Computed values

| compound | symmetry | theory | remark | result |
|---|---|---|---|---|
| CuF6V | P21/c | r2SCAN+U+rVV10 | - | largest atomic moment 0.87 μB; magnetisation 0.00 T; lead of parallel spins over the best other order -47 meV per magnetic atom |
| NaFeF4 | P-3 | DFT (PBE) | - | largest atomic moment 3.87 μB; magnetisation 0.00 T; lead of parallel spins over the best other order -106 meV per magnetic atom |
| BaMnO2 | Cmcm | r2SCAN meta-GGA | - | largest atomic moment 3.09 μB; magnetisation 0.00 T; size of the spin polarisation at Fermi level 0.0 %; lead of parallel spins over the best other order -24 meV per magnetic atom |
| Ba6Mo2O18Tc3 | R-3m | r2SCAN+U | the magnetic order is undecided | largest atomic moment 1.54 μB; magnetisation 0.09 T |
| Cu2MnSe4Si | Pc | r2SCAN+rVV10 | - | largest atomic moment 4.22 μB; magnetisation 0.00 T; lead of parallel spins over the best other order -9 meV per magnetic atom |
| Cr2SiO5 | C2/c | r2SCAN+U | - | largest atomic moment 2.32 μB; magnetisation 0.00 T; lead of parallel spins over the best other order -54 meV per magnetic atom |
| HMn2O4 | C2/m | r2SCAN+U | - | largest atomic moment 3.40 μB; magnetisation 0.65 T; lead of parallel spins over the best other order -18 meV per magnetic atom |
| BrCoI | Pna21 | r2SCAN meta-GGA | - | largest atomic moment 2.42 μB; magnetisation 0.00 T; lead of parallel spins over the best other order -43 meV per magnetic atom |